MgTeCl6 (P-31m, trigonal) by r²SCAN+rVV10 with independent particles and G0W0's gap, where absorption reaches 1 per μm (remark: by direct transitions alone, 0.05 eV above the indirect gap) → photon energy at which the absorption coefficient reaches 1 μm⁻¹ 5.41 eV
alpha-germanium telluride by r²SCAN+rVV10 with independent particles and r²SCAN+rVV10's gap, where absorption reaches 1 per μm (remark: by direct transitions alone, 0.24 eV above the indirect gap) → photon energy at which the absorption coefficient reaches 1 μm⁻¹ 0.75 eV
LuWSe2Br3 (C2) by r²SCAN+rVV10 with independent particles and HSE06's gap, where absorption reaches 1 per μm → photon energy at which the absorption coefficient reaches 1 μm⁻¹ 1.86 eV
Ge2As2Te (Cc, monoclinic) by r²SCAN+rVV10 with independent particles and r²SCAN+rVV10's gap, where absorption reaches 1 per μm (remark: by direct transitions alone, 0.56 eV above the indirect gap) → photon energy at which the absorption coefficient reaches 1 μm⁻¹ 0.99 eV
Rb2NaGaSb2 (Ibam) by r²SCAN+rVV10 with independent particles and G0W0's gap, where absorption reaches 1 per μm (remark: by direct transitions alone, 0.31 eV above the indirect gap) → photon energy at which the absorption coefficient reaches 1 μm⁻¹ 1.92 eV
dicalcium silicide (Fm-3m, cubic), gap: HSE06, wavelength: 589, thickness: 500 by r²SCAN with independent particles and HSE06's gap, where absorption reaches 1 per μm (remark: by direct transitions alone, 0.04 eV above the indirect gap) → photon energy at which the absorption coefficient reaches 1 μm⁻¹ 1.06 eV
Na3Li2Ge2S5 (P-1, triclinic), gap: HSE06, wavelength: 589, thickness: 500 by r²SCAN with independent particles and HSE06's gap, where absorption reaches 1 per μm → photon energy at which the absorption coefficient reaches 1 μm⁻¹ 2.67 eV
Ca2TiSnO6 (P21/c, monoclinic) by an independent-particle absorption spectrum (r²SCAN, shifted to G0W0's gap) → photon energy at which the absorption coefficient reaches 1 μm⁻¹ 4.52 eV, Δn(230 nm) 0.126, real part of the complex refractive index at 230 nm 2.95, calculated energy of the absorption threshold above the fundamental gap 0.01 eV